DFT results

When Co3Ni (space group C2/m, monoclinic) is calculated with r2SCAN, the net spin moment is 1.55 μB per atom.
When TaTiCo6 (space group I4mm, tetragonal) (superlattice period 1 + 1) is calculated with MGGAC (remark: doubtful), the net spin moment is 0.74 μB per atom.
We ran HSE06+D3(BJ) on VF2Cl2 (space group P2/c, monoclinic) (pressure: 1.5 GPa) and found that its net spin moment is 0.20 μB per atom.
When Rh4InAs3 (space group Pm) is calculated with r2SCAN, the net spin moment is 0.00 μB per atom.
We ran PBEsol on CrFe5Zn2 (space group I4/mmm, tetragonal) (remark: doubtful) and found that its net spin moment is 0.65 μB per atom.
We ran PBEsol on SmMgAu4Al5 (space group I-4m2, tetragonal) (remark: 4f moments left out) and found that its net spin moment is 0.00 μB per atom.
When VRh4Zn3 (space group Pmmm, orthorhombic) is calculated with r2SCAN, the net spin moment is 0.04 μB per atom.
When CsUTe2 (space group P63/mmc, hexagonal) is calculated with r2SCAN+rVV10, the net spin moment is 0.00 μB per atom.